HSE06 with spin–orbit coupling run on Bi₂Ba₅OSe [#123], hole-type charge carriers finished: peak relaxation-time-normalized power factor at 300 K = 3.3 ×10¹⁰ W/(m K² s), peak relaxation-time-normalized power factor at 600 K = 6.7 ×10¹⁰ W/(m K² s), peak relaxation-time-normalized power factor at 900 K = 9.6 ×10¹⁰ W/(m K² s)
HSE06 with spin–orbit coupling run on K₅Te₃ [#87], hole-type charge carriers (remark: The holes are so heavy that they may hop rather than move in bands, which the calculation assumes) finished: peak relaxation-time-normalized power factor at 300 K = 5.1 ×10¹⁰ W/(m K² s), peak relaxation-time-normalized power factor at 600 K = 5.8 ×10¹⁰ W/(m K² s), peak relaxation-time-normalized power factor at 900 K = 6.0 ×10¹⁰ W/(m K² s)
r²SCAN with spin–orbit coupling run on CuCaAs [#194], hole-type charge carriers (remark: The undoped crystal's own electrons and holes change the coefficient by 10 μV/K or more up to 10¹⁹ per cm³ at 300 K, up to 10¹⁹ at 600 K and up to 10²⁰ at 900 K, and the second set's often at heavier doping and lower temperature too. Those values hang on the gap, and on giving electrons and holes the same relaxation time. r2SCAN usually makes a gap too narrow. HSE06 gives these bands a gap of 0.48 eV) finished: peak relaxation-time-normalized power factor at 300 K = 4.1 ×10¹⁰ W/(m K² s), peak relaxation-time-normalized power factor at 600 K = 12 ×10¹⁰ W/(m K² s), peak relaxation-time-normalized power factor at 900 K = 22 ×10¹⁰ W/(m K² s)
r²SCAN with spin–orbit coupling run on AgReO4 [I41/a], electrons finished: peak relaxation-time-normalized power factor at 300 K = 8.5 ×10¹⁰ W/(m K² s), peak relaxation-time-normalized power factor at 600 K = 18 ×10¹⁰ W/(m K² s), peak relaxation-time-normalized power factor at 900 K = 27 ×10¹⁰ W/(m K² s)
HSE06 with spin–orbit coupling run on SrHf(AsO4)2 [C2/m], holes finished: peak relaxation-time-normalized power factor at 300 K = 14 ×10¹⁰ W/(m K² s), peak relaxation-time-normalized power factor at 600 K = 21 ×10¹⁰ W/(m K² s), peak relaxation-time-normalized power factor at 900 K = 24 ×10¹⁰ W/(m K² s)
r²SCAN with spin–orbit coupling run on PrP₅ [#11], n-type conduction (remark: The undoped crystal's own electrons and holes change the coefficient by 10 μV/K or more up to 10¹⁸ per cm³ at 300 K, up to 10¹⁹ at 600 K and up to 10²⁰ at 900 K, and the second set's often at heavier doping and lower temperature too. Those values hang on the gap, and on giving electrons and holes the same relaxation time. r2SCAN usually makes a gap too narrow. In the DFT code and without spin-orbit coupling, HSE06 gives these bands a gap of 0.53 eV) finished: peak relaxation-time-normalized power factor at 300 K = 3.4 ×10¹⁰ W/(m K² s), peak relaxation-time-normalized power factor at 600 K = 9.9 ×10¹⁰ W/(m K² s), peak relaxation-time-normalized power factor at 900 K = 19 ×10¹⁰ W/(m K² s)
r²SCAN with spin–orbit coupling run on BaCaSi [P4/nmm], holes (remark: The undoped crystal's own electrons and holes change the coefficient by 10 μV/K or more up to 10¹⁸ per cm³ at 300 K, up to 10²⁰ at 600 K and up to 10²⁰ at 900 K, and the second set's often at heavier doping and lower temperature too. Those values, of which some even have their sign reversed, hang on the gap, and on giving electrons and holes the same relaxation time. r2SCAN usually makes a gap too narrow. HSE06 gives these bands a gap of 0.44 eV) finished: peak relaxation-time-normalized power factor at 300 K = 8.6 ×10¹⁰ W/(m K² s), peak relaxation-time-normalized power factor at 600 K = 25 ×10¹⁰ W/(m K² s), peak relaxation-time-normalized power factor at 900 K = 44 ×10¹⁰ W/(m K² s)
HSE06 with spin–orbit coupling run on Y3GaS6 [Cmc21], holes finished: peak relaxation-time-normalized power factor at 300 K = 10 ×10¹⁰ W/(m K² s), peak relaxation-time-normalized power factor at 600 K = 28 ×10¹⁰ W/(m K² s), peak relaxation-time-normalized power factor at 900 K = 41 ×10¹⁰ W/(m K² s)
r²SCAN with spin–orbit coupling run on TlIO₄ [#88], n-type conduction finished: peak relaxation-time-normalized power factor at 300 K = 14 ×10¹⁰ W/(m K² s), peak relaxation-time-normalized power factor at 600 K = 31 ×10¹⁰ W/(m K² s), peak relaxation-time-normalized power factor at 900 K = 40 ×10¹⁰ W/(m K² s)
r²SCAN with spin–orbit coupling run on Bi₂SrF₈ [#12], n-type conduction finished: peak relaxation-time-normalized power factor at 300 K = 12 ×10¹⁰ W/(m K² s), peak relaxation-time-normalized power factor at 600 K = 18 ×10¹⁰ W/(m K² s), peak relaxation-time-normalized power factor at 900 K = 20 ×10¹⁰ W/(m K² s)
HSE06 with spin–orbit coupling run on Ba₅Zn₂B₄O₁₂F₂ [#15], n-type conduction finished: peak relaxation-time-normalized power factor at 300 K = 3.1 ×10¹⁰ W/(m K² s), peak relaxation-time-normalized power factor at 600 K = 7.5 ×10¹⁰ W/(m K² s), peak relaxation-time-normalized power factor at 900 K = 11 ×10¹⁰ W/(m K² s)
HSE06 with spin–orbit coupling run on Pb(SeO3)2 [P21/c], electrons finished: peak relaxation-time-normalized power factor at 300 K = 8.9 ×10¹⁰ W/(m K² s), peak relaxation-time-normalized power factor at 600 K = 23 ×10¹⁰ W/(m K² s), peak relaxation-time-normalized power factor at 900 K = 37 ×10¹⁰ W/(m K² s)